Calculated properties

| Formula | Space group | Theory | Result |
|---|---|---|---|
| Pa3SnN4 | P4/mmm, tetragonal | r2SCAN | shear modulus μ 62 GPa; elastic modulus (E) 160 GPa |
| CsNaSn2Sb2 | R3m, rhombohedral | r2SCAN+rVV10 | shear modulus μ 16 GPa; elastic modulus (E) 39 GPa |
| strontium nitride fluoride (Sr2NF) | Fd-3m, cubic | r2SCAN | shear modulus μ 39.1 GPa; elastic modulus (E) 97.0 GPa; Poisson's ratio (μ) 0.24; theoretical density 4.59 g/cc; bulk modulus B 62.1 GPa; universal anisotropy 0.02 |
| Sr3CuAg2 | Cmcm, orthorhombic | r2SCAN+rVV10 | shear modulus μ 16 GPa; elastic modulus (E) 41 GPa |
| Ba2CeNbO6 | C2/m | r2SCAN+U | shear modulus μ 45.3 GPa; elastic modulus (E) 122 GPa; Poisson's ratio (μ) 0.35; theoretical density 6.27 g/cc; bulk modulus B 132 GPa; universal anisotropy 0.87 |
| GaHCl2 | C2/c, monoclinic | r2SCAN+rVV10 | shear modulus μ 4.6 GPa; elastic modulus (E) 11.8 GPa; Poisson's ratio (μ) 0.29; theoretical density 2.71 g/cc; bulk modulus B 9.1 GPa; universal anisotropy 1.9 |
| Mn6Si5 | Ibam, orthorhombic | r2SCAN | shear modulus μ 93.8 GPa; elastic modulus (E) 235 GPa; Poisson's ratio (μ) 0.25; theoretical density 5.76 g/cc; bulk modulus B 157 GPa; universal anisotropy 0.41 |
| Cu2PS4 | I-4, tetragonal | r2SCAN | shear modulus μ 26 GPa; elastic modulus (E) 68 GPa |